Compound  Symmetry  Theory  Remark  Total spin moment [μB/formula unit]
Ca$_{2}$MnGe$_{2}$  Cmcm  DFT (r2SCAN)  -  0.00
FeCoNi$_{2}$  P4/mmm  DFT (r2SCAN)  -  5.98
Sm$_{2}$BiO$_{2}$  I4/mmm  hybrid DFT (HSE06)  other calculations of this phase find no net moment  10.07
spinel MgV2O4  Fd-3m  r2SCAN-L  not the ground state  4.00
TmAu$_{3}$  I4/mmm  DFT (r2SCAN)  4f moments left out  0.00
VS$_{2}$Br$_{2}$  P$\bar{1}$  r2SCAN+rVV10  -  0.00
N$_{2}$O$_{6}$I$_{2}$  C2  r2SCAN+D4  -  0.00
Cs3Mn5O12  Pm  r2SCAN+U  the magnetic order is undecided  0.00
CoSc(BO$_{3}$)$_{2}$  P2$_{1}$/c  r2SCAN+rVV10  -  0.00
tristrontium tungstate  P2$_{1}$/c  hybrid DFT (HSE06)  -  0.00
Ba$_{3}$Ir$_{4}$In$_{4}$  I$\bar{4}$3m  DFT (r2SCAN)  -  0.00
V$_{3}$OsN  Pm$\bar{3}$m  DFT (r2SCAN)  -  0.00